potassium plumbate [Cmcm] / DFT-r2SCAN / unit cell volume 450.8 Å³ / number of atoms in the cell 24
Y2GaAl [P4/mmm] / DFT-PBEsol / unit cell volume (4 atoms) 89.07 Å³ / volume per atom 22.27 Å³
Fe2NiSi [F-43m] / PET-OMat-S (machine-learned potential) / unit cell volume (16 atoms) 179.0 Å³
RbAu2F7 [C2/c] / DFT-r2SCAN / unit cell volume 698.8 Å³ / number of formula units Z 4
La4Be5B11O27F [P1] / DFT-r2SCAN / unit cell volume (Z = 1) 410.4 Å³
Ca2MgPtO6 [C2/m] / DFT-r2SCAN / unit cell volume 231.6 Å³ / number of atoms in the cell 20
thallium cadmium triiodide [Cmcm] / DFT (LDA) / unit cell volume 667.9 Å³ / number of atoms in the cell 20
GeSi5N8 [Pm] / DFT (LDA) / unit cell volume 147.9 Å³ / number of formula units Z 1